With PBE, we obtain for L12 Fe3Pt a volume of the unit cell (4 atoms) of 52.21 Å³. Calculations on CSi3 (space group P2/m, #10) with r2SCAN yield a volume of the unit cell (8 atoms) of 109.0 Å³ and a volume per atom of 13.62 Å³. Calculations on (SF3)(BF4) (trifluorosulfonium tetrafluoroborate) (space group I-42m, #121) with r2SCANh yield a volume of the unit cell of 1472 Å³ and a number of formula units Z of 8. With LAK, we obtain for SrMgCuSb2 (space group P3m1, #156) a volume of the unit cell (5 atoms) of 144.5 Å³ and a volume per atom of 28.90 Å³.